First-principles data

CrGaSe3 (space group P21/m), spins ferromagnetic | r2SCAN+rVV10 | mh* (harmonic average over directions): 0.593 m₀ | largest single-site spin moment (m_max): 3.140 μ_B
FeSc2TiO6 (space group No. 1) | r2SCAN+U | second-order elastic constant C45: -7.5 GPa | second-order elastic constant C46: -3.3 GPa | second-order elastic constant C56: 11.5 GPa
Ta4BTe8 (space group No. 55) | r2SCAN+rVV10 | shear modulus G: 29.0 GPa | Young's modulus (Y): 65.5 GPa | Poisson coefficient: 0.13 | mass per unit volume: 8.53 g/cm^3 | incompressibility K: 25.0 GPa | A^U: 1.5
ZnAl2S4 (space group I-4), at 600 K | r2SCAN meta-GGA | κL along a in a single 100 nm grain: 3.4 W/m-K | phonon thermal conductivity in the b direction inside one 100 nm grain: 3.4 W/m-K | lattice thermal conductivity κL of an individual 100 nm crystallite along the c axis: 3.8 W/m-K
Ca4Ag3In (space group No. 166) | r2SCAN meta-GGA | ΔEf: -0.4 eV/atom
BaAuSb3 (space group No. 11) | r2SCAN+rVV10 | real permittivity ε′ at 633 nm: -0.63 | imaginary relative permittivity (2nk) at 633 nm: 16
SrCaIrPtSn4 (space group No. 38) | r2SCAN meta-GGA | average DOS within approximately ±0.2 eV of the Fermi level: 0.372 states/eV per atom
HfSnSe2Te2 (space group No. 12) | r2SCAN meta-GGA | theoretical band gap: 0.0 eV